Crystal	Symmetry	System	Theory	Remark	Result
orthorhombic Ag₂SnGeS₄	Pmn2₁, orthorhombic	-	r²SCAN	-	energy above hull 11 meV/atom; cohesive energy 3.42 eV/atom; density 4.75 g/cm³; formation energy with spin-orbit coupling -0.332 eV/atom
triclinic C₁₂H₆N₂S₃	P1̄, triclinic	-	HSE06	-	theoretical least direct gap 2.70 eV; theoretical band gap with spin-orbit coupling 2.69 eV
GeV2O7	P-421m	-	r²SCAN+rVV10	-	volume 14.1 Å³/atom
tetragonal W₂SO₅	P4mm, tetragonal	+0.5% (110) biaxial strain	HSE06	doubtful: two programs disagree under PBEsol	lowest optical phonon at the zone centre (negative if imaginary) -43.49 cm⁻¹
hexagonal C (0001) on top of SnF₄ (001)	-	-	r²SCAN+rVV10	this method failed a lab check: work of separation	work of separation 0.296 J/m²
tetragonal Sr₂Pt₄AgSb₃	P4̄m2, tetragonal	-4.5% strain applied along the [001] axis	PET-MAD-S 1.6 (machine-learned potential)	-	energy relative to the unstrained cell 7.568 meV/atom; uniaxial stress, positive in tension -2.285 GPa
trigonal SrPaNbO₆	P3̄1c, trigonal	-	r²SCAN	-	hole mass (in the ab plane) 2.4 m_e; hole mass (along c) 5.9 m_e
monoclinic Mg₄MnS₅	C2/m, monoclinic	-	r²SCAN	-	mean Bader basin volume (Mg) 5.6 Å³; mean Bader basin volume (Mn) 11.4 Å³; mean Bader basin volume (S) 28.4 Å³